[DFT-PBEsol] monoclinic Cs2Ge3Te5 (space group C2/m): unit cell volume = 743.8 Å³, number of atoms in the cell = 20
[hybrid DFT (HSE06)] tetragonal ZrScSb (space group P4/nmm): unit cell volume (6 atoms) = 132.9 Å³, volume per atom = 22.15 Å³
[PET-OMAD-S (machine-learned potential)] AlB2N3 (space group R32): unit cell volume (hexagonal axes) = 338.0 Å³, number of atoms in the cell = 36, volume per atom = 9.388 Å³
[PET-OMat-S (machine-learned potential)] ErYHgCd (space group F-43m): unit cell volume = 411.7 Å³, number of atoms in the cell = 16
[DFT (r2SCAN)] tetragonal Hg2CdZnS4 (space group I-42m): unit cell volume = 384.6 Å³, number of formula units Z = 2
[HSEsol] tetragonal CeCoIn5 (space group P4/mmm): unit cell volume = 160.0 Å³, number of formula units Z = 1
[DFT (r2SCAN)] cubic LaAg (space group Pm-3m): unit cell volume (2 atoms) = 55.57 Å³
[DFT-PBEsol] tetragonal ScTaP (space group P4/nmm): unit cell volume = 101.5 Å³, number of formula units Z = 2
[CHGNet 0.3.0 (machine-learned potential)] sphalerite (zinc(II) sulfide): unit cell volume (8 atoms) = 161.7 Å³
[DFT (r2SCAN)] monoclinic Zr2CuSi (space group P2_1/m): unit cell volume (8 atoms) = 143.0 Å³
[r²SCAN+rVV10] Rb2CdF4 (space group I4/mmm): unit cell volume = 265.0 Å³, number of atoms in the cell = 14
[DFT (r2SCAN)] TiMo (space group Cmmm): unit cell volume (4 atoms) = 63.41 Å³
[DFT (r2SCAN)] triclinic AgZn3InS5 (space group P1): unit cell volume = 428.8 Å³, number of atoms in the cell = 20
[DFT (r2SCAN)] hexagonal Ba3GaN3 (space group P6_3/m): unit cell volume = 320.5 Å³, number of atoms in the cell = 14
[DFT-PBE] orthorhombic Hf2TiNbN4 (space group Pmn2_1): unit cell volume (Z = 2) = 175.4 Å³
[DFT (r2SCAN)] Nb2WTiO8 (space group Cmmm): unit cell volume = 271.7 Å³, number of formula units Z = 2, volume per atom = 11.32 Å³